| Compound | Space group | Method | Result |
|---|---|---|---|
| Ag$_{3}$Bi$_{2}$SbS$_{6}$ | No. 164 | SevenNet-l3i5 (machine-learned potential) | cell volume V 267.4 Å³; number of atoms in the cell 12 |
| rock-salt YS | Fm-3m | optB86b-vdW | unit-cell volume 166.1 Å³; number of formula units Z 4; volume per atom 20.76 Å³ |
| wurtzite GaN | P63mc | PBE+rVV10L | unit-cell volume (4 atoms) 46.60 Å³ |
| Sn$_{2}$SeCl$_{2}$ | No. 164 | r²SCAN+rVV10 | unit cell volume (Z = 1) 141.5 Å³ |
| SrPd5 | P6/mmm | AM05 | unit-cell volume 108.4 Å³; number of formula units Z 1 |
| BaAgSeF | P4/nmm | r²SCAN+rVV10 | cell volume V 175.9 Å³; number of formula units Z 2 |
| CuSO$_{4}$ | No. 15 | r²SCANh | volume of the conventional unit cell 305.3 Å³; number of formula units Z 4; volume per atom 12.72 Å³ |
| Cs$_{2}$Cd$_{2}$O$_{3}$ | No. 11 | r²SCANh | volume of the unit cell 306.3 Å³; number of atoms in the cell 14 |